DFT results

Q: What does r2SCAN give for Cd3InAlO6 (space group R3m, no. 160)?
A: The volume of the unit cell (hexagonal axes) is 450.8 Å³, the number of atoms in the cell is 33 and the volume per atom is 13.66 Å³.

Q: What does r2SCAN+rVV10 give for BiSbOSeS (space group P4/nmm, no. 129)?
A: The unit cell volume (10 atoms) is 221.5 Å³.

Q: What does r2SCAN give for Sn2Bi2Te4S (space group Cm)?
A: The unit cell volume (18 atoms) is 614.7 Å³.

Task: estimate the PBE result for CuVO3 (space group Im-3).
Answer: unit cell volume 384.8 Å³, number of atoms in the cell 40 and volume per atom 9.620 Å³

Task: estimate the r2SCAN+U+rVV10 result for CuVCl4 (space group P2/m).
Answer: unit cell volume 126.1 Å³, number of atoms in the cell 6 and volume per atom 21.01 Å³

Task: estimate the r2SCAN result for Y2Ni2Pt5Al (space group P4/mbm, no. 127).
Answer: unit-cell volume 325.6 Å³, number of atoms in the cell 20 and volume per atom 16.28 Å³

Task: estimate the PET-MAD-S 1.6 (machine-learned potential) result for WReO6 (space group P4/mmm).
Answer: unit-cell volume (8 atoms) 107.3 Å³

Task: estimate the B1WC result for LiIrTe2 (space group P-3m1, no. 164).
Answer: volume of the unit cell 84.47 Å³ and number of atoms in the cell 4

Q: What does r2SCAN give for BYF (BaY2F8) (space group C2/m, no. 12)?
A: The cell volume (22 atoms) is 308.0 Å³ and the volume per atom is 14.00 Å³.

Task: estimate the r2SCAN result for Cm(SO4)(OH) (space group P21/c, no. 14).
Answer: unit cell volume 364.2 Å³, number of atoms in the cell 32 and volume per atom 11.38 Å³

Task: estimate the r2SCAN result for Ba3MgTaNbO9 (space group P3m1, no. 156).
Answer: volume of the unit cell (15 atoms) 205.7 Å³ and volume per atom 13.71 Å³

Task: estimate the rev-vdW-DF2 result for hafnium(IV) oxide (HfO2) (space group Pbcn, no. 60).
Answer: volume of the unit cell 145.0 Å³, number of formula units Z 4 and volume per atom 12.08 Å³

Q: What does PBEsol give for Sc4Te3Se3 (space group C2, no. 5)?
A: The conventional cell volume is 524.2 Å³ and the number of formula units Z is 2.

Task: estimate the r2SCAN result for Pt2Ga3 (space group P-3m1, no. 164).
Answer: unit cell volume (Z = 1) 81.80 Å³

Task: estimate the HSE06 result for WPtCd (space group P4/nmm).
Answer: conventional cell volume 101.1 Å³ and number of atoms in the cell 6

Task: estimate the LDA result for Hg3ZnS2Se2 (space group Cmm2, no. 35).
Answer: volume of the unit cell (16 atoms) 395.2 Å³

Task: estimate the CHGNet 0.3.0 (machine-learned potential) result for zeta′-Au5Sn.
Answer: unit cell volume (hexagonal axes, Z = 3) 343.6 Å³

Task: estimate the rVV10 result for W3MoSe4Te4 (space group Pmm2).
Answer: cell volume 290.1 Å³ and number of formula units Z 1

Q: What does r2SCAN give for CoFeVO4 (space group Imma, no. 74)?
A: The unit cell volume (28 atoms) is 289.8 Å³.

Q: What does r2SCAN give for Cu2ZnAlTe4 (space group Fmm2)?
A: The unit cell volume (32 atoms) is 865.9 Å³.

Task: estimate the r2SCAN+rVV10 result for sphalerite-type cadmium(II) telluride.
Answer: volume of the unit cell 278.5 Å³, number of formula units Z 4 and volume per atom 34.81 Å³

Q: What does optB88-vdW give for Sr2ZrTiO6 (space group P4/mcc, no. 124)?
A: The unit cell volume is 263.5 Å³, the number of formula units Z is 2 and the volume per atom is 13.17 Å³.

Task: estimate the r2SCAN+rVV10 result for RbNpSe2 (space group R-3m, no. 166).
Answer: unit cell volume (hexagonal axes) 384.6 Å³, number of atoms in the cell 12 and volume per atom 32.05 Å³

Task: estimate the r2SCAN+SOC result for Zr4TiIn (space group P4/mmm, no. 123).
Answer: unit cell volume (Z = 1) 132.0 Å³